Simulation summary

Within HSEsol, trigonal Cu3Mg(OH)6Cl2 [P-3m1] is found to have a unit cell volume of 189.4 Å³ and a number of atoms in the cell of 18.